DFT results

Sn3SrI8 (R-3m, No. 166) by HSE -> computed electronic band gap of a single layer 2.90 eV
BiAsSe3 (R3m) by HSE -> computed electronic band gap of a single layer 1.24 eV
OsTlO3 (R-3, No. 148) by HSE -> computed electronic band gap of a single layer 2.51 eV
PaPbCl6 (C2/m, No. 12) by HSE -> computed electronic band gap of a single layer 3.11 eV
Pb3MgBr8 (R-3m) by HSE -> computed electronic band gap of a single layer 3.80 eV
P (Pm) by HSE -> computed electronic band gap of a single layer 1.82 eV
niobium diselenide (NbSe2) (R3m, No. 160) by r2SCAN+rVV10 -> computed electronic band gap of a single layer 0.09 eV, computed lowest spin-allowed direct gap of the isolated layer 1.24 eV
CaSbS2F (P4/nmm) by r2SCAN+rVV10 -> computed electronic band gap of a single layer 0.25 eV, computed monolayer bandgap with SOC 0.15 eV
Li2B2O8H4 (P2_1/c, No. 14) by r2SCAN+rVV10 -> computed electronic band gap of a single layer 4.55 eV
YI2Cl (C2/m, No. 12) by HSE -> computed electronic band gap of a single layer 4.17 eV
Re2RbO2F9 (P2/c, No. 13) by r2SCAN+rVV10 -> computed electronic band gap of a single layer 1.72 eV, computed minimum direct band gap of the monolayer 1.81 eV, computed monolayer bandgap with SOC 1.56 eV
Bi2HgO4 (C2/m) by HSE -> computed electronic band gap of a single layer 3.63 eV
magnesium hexafluoroantimonate (MgSb2F12) (P-1, No. 2) by r2SCAN+rVV10 -> computed electronic band gap of a single layer 5.84 eV, computed minimum direct band gap of the monolayer 5.84 eV, computed monolayer bandgap with SOC 5.84 eV
CsHg5Cl11 (C2/m) by HSE -> computed electronic band gap of a single layer 4.49 eV
Pr2GeBrCl (P3m1, No. 156) by r2SCAN+rVV10 (remark: 4f levels left out) -> computed electronic band gap of a single layer 0.36 eV, computed minimum direct band gap of the monolayer 0.60 eV
Yb2Te5O13 (P-1, No. 2) by HSE -> computed electronic band gap of a single layer 4.03 eV
C32H28MnO10 (P-1) by HSE -> computed electronic band gap of a single layer 2.58 eV
Au2BaF12 (P-4m2, No. 115) by HSE -> computed electronic band gap of a single layer 4.40 eV